Computed values

r2SCAN+U gives V4CaO10 [P-1] a computed bandgap of 1.35 eV.
r²SCAN gives Tm2O2S [P-3m1] a maximum phonon frequency of 572 cm^-1, a highest zone-centre LO frequency of 571 cm^-1, a DOS-weighted average phonon frequency ω_av of 282 cm^-1, a Θ_D from the first moment of the phonon DOS of 541 K, a largest gap in the phonon spectrum of 0 cm^-1 and a zero-point energy of 52.4 meV/atom.
r2SCAN with spin–orbit coupling predicts that Ag2SeO4 [Fddd] (remark: The undoped crystal's own electrons and holes change the coefficient by 10 μV/K or more up to 10¹⁸ per cm³ at 600 K and up to 10¹⁹ at 900 K, and the second set's often at heavier doping and lower temperature too. Those values, of which some even have their sign reversed, hang on the gap, and on giving electrons and holes the same relaxation time. r2SCAN usually makes a gap too narrow. HSE06 gives these bands a gap of 2.16 eV) has an intrinsic a-axis conductivity per unit relaxation time (σ_a/τ) at T = 600 K of 0.0025 ×10¹⁸ per Ω m s, an intrinsic a-axis conductivity per unit relaxation time (σ_a/τ) at T = 900 K of 0.074 ×10¹⁸ per Ω m s, an undoped electrical conductivity over relaxation time along the b axis at 600 K of 0.0026 ×10¹⁸ per Ω m s, an undoped electrical conductivity over relaxation time along the b axis at 900 K of 0.078 ×10¹⁸ per Ω m s, a ratio of c-axis electrical conductivity to relaxation time at 600 K without doping of 0.0034 ×10¹⁸ per Ω m s and a ratio of c-axis electrical conductivity to relaxation time at 900 K without doping of 0.10 ×10¹⁸ per Ω m s.
r²SCAN predicts that Sn3ZnCa2 [P6_3/mmc] has a mass per unit volume of 5.03 g/cm3, an E_compound − E_competing phases of 32 meV/atom, a cohesive energy (E_coh) of 3.11 eV atom⁻¹ and an electronic DOS g(E_F) of 0.10 per eV per atom.
r²SCAN predicts that In4ScY3 [P4/mmm] has a real part of the dielectric constant at a wavelength of 633 nm of -2.7 and an imaginary relative permittivity (2nk) at 633 nm of 24.
GGA-PBEsol predicts that LiK3Cs2F6 [C2] has a lowest ω_opt(Γ) (< 0 if imaginary) of -117.7 cm^-1, a direction-averaged optical dielectric constant of 2.182 and a n_∞ (orientational average) of 1.477.
r²SCAN gives Ga2In4La3 [C2/m] a La 5d projected DOS at the Fermi level (states/eV per La atom) of 0.97, a La 4f projected DOS at the Fermi level (states/eV per La atom) of 0.064, an In 5s projected DOS at the Fermi level (states/eV per In atom) of 0.013, an In 5p projected DOS at the Fermi level (states/eV per In atom) of 0.24, a Ga 4s projected DOS at the Fermi level (states/eV per Ga atom) of 0.011 and a Ga 4p projected DOS at the Fermi level (states/eV per Ga atom) of 0.20.
r²SCAN predicts that PtTiGe [P-6m2] has an atomic volume of 15.3 Å^3/atom.
PET-OMat-S (machine-learned potential) gives ThCs2I6 [P-3m1] an atomic volume of 52.2 Å^3/atom.
r²SCAN gives PaNdO4 [R-3m] (remark: 4f levels left out) a distance to the convex hull of 0.0 meV/atom and a mass per unit volume of 8.83 g/cm3.
r2SCAN+U predicts that Ni4Cu3CaO12 [Im-3] has a η_Q(Ni) of 0.00, a magnitude of the Ni quadrupole coupling constant of 6.60 MHz, a highest Ni NQR frequency of 3.30 MHz, an electric field gradient (EFG) V_zz at oxygen nuclei of -15.5 ×10²¹ V/m², a η_Q(O) of 0.19 and a magnitude of the O quadrupole coupling constant of 9.60 MHz.
PET-MAD-S 1.6 (machine-learned potential) predicts that ScB2C2 [I4/mcm] has a lowest ω_opt(Γ) (< 0 if imaginary) of 190.2 cm^-1.
r²SCAN gives Co16Hf6Si7 [Fm-3m] a bulk modulus K of 207 GPa.
PET-OMAD-S (machine-learned potential) gives InNa2AsI6 [R3] a lowest ω_opt(Γ) (< 0 if imaginary) of 27.47 cm^-1.
r2SCAN+rVV10 gives hexagonal MoTe2 (600 K) a median phonon group velocity (heat-carrying modes, minimum-κ direction) of 0.99 km s⁻¹ and a median lifetime of heat-carrying phonons along the direction of lowest thermal conductivity of 45 ps.
DFT-LDA gives CoKBr3 [P6_3/mmc] (moments aligned ferromagnetically) a magnetization M of 0.60 μB per atom.
r²SCAN predicts that WC-type ZrTe has a L* (CIELAB colour) of 72, a CIELAB a* (+ red, − green) of -1, a b* coordinate in CIELAB colour space of 2 and a colour coordinate C* (CIELAB) of 3.
r²SCAN gives BiNb3Ti4 [P4/mmm] a magnitude of the Bi quadrupole coupling constant of 3.61 MHz and a highest Bi NQR frequency of 0.601 MHz.
r²SCAN predicts that ZnAuLaGe2 [I-4m2] has an Im ε_inter at ħω = 3 eV of 18 and an Im ε_inter at ħω = 5 eV of 7.9.
HSE gives Ti on Ta's site in Na2Ta4O11 [R-3c] (site 18e at 0.36 0 0.25) a trap level E_t − E_v (1-/2-) of 4.45 eV and a trap depth E_c − E_t (1-/2-) of 0.56 eV.
r²SCAN predicts that GaMn [R-3m] has a 1D u_rms(Mn) at 0 K of 0.043 Å and a 1D u_rms(Ga) at 0 K of 0.046 Å.
HSE gives Cs4HBr2Cl [P2/m] a computed lowest direct bandgap of 4.47 eV and a bandgap calculated with spin–orbit coupling (SOC) of 4.35 eV.
HSE predicts that ZrAg2TeO6 [R-3] has a computed lowest direct bandgap of 3.55 eV.
HSE predicts that ordered HgS0.25Se0.75 [Cm] has a computed bandgap of 0.00 eV.
r2SCAN with HSE06 band edges gives F incorporated on the S sublattice (F_S) in Y2SrS4 [Pnma] (4c site at fractional coordinates (0.48, 0.25, 0.28), growth optimized for forming this defect) a defect formation energy ΔH_D,q (q = +1, E_F = E_V) of -1.79 eV and a defect formation energy ΔH_D,q (q = 0, E_F = E_V) of 0.94 eV.
r²SCAN predicts that TlC3ON3 [C2/c] has a conduction-band density-of-states effective mass of 5.4 m_e, a 300 K effective density of conduction-band states N_C of 3.1e+20 per cm³, a splitting between the lowest and second-lowest conduction bands of 0.00 eV, a hole effective mass m_p* of 2.6 m_e, an effective hole mass for density of states calculations of 4.3 m_e and a valence band effective density of states N_v at 300 K of 2.2e+20 per cm³.
r²SCAN predicts that PdMn4S8 [C2/m] has a bulk modulus K of 55 GPa.
r²SCAN gives Ti5C2S [Pmmn] a mass per unit volume of 4.50 g/cm3, an E_compound − E_competing phases of 94 meV/atom, a cohesive energy (E_coh) of 6.12 eV atom⁻¹ and an electronic DOS g(E_F) of 0.66 per eV per atom.
r²SCAN predicts that SrCu2GeS4 [I-42m] has an energy separation between the two highest valence bands of 0.71 eV.
r2SCAN+U ΔSCF, scaled to measurement predicts that Sr3Al3N5 [P-1] has a predicted lowest Ce³⁺ 4f → 5d excitation energy of 2.23 eV.
r²SCAN predicts that the 193Ir Mössbauer spectrum of La4Ir2In5 [P2/m] has a δ(Ir) relative to metallic Ir of 1.94 mm/s.
r2SCAN+rVV10 gives NiP2S6 [C2] (300 K) a cubic anharmonic force as a percentage of the harmonic force at classical thermal displacements of 16, a four-phonon percentage of the total scattering rate of heat-carrying phonons of 5 and a percentage of κ_lat carried by phonon coherences of 1.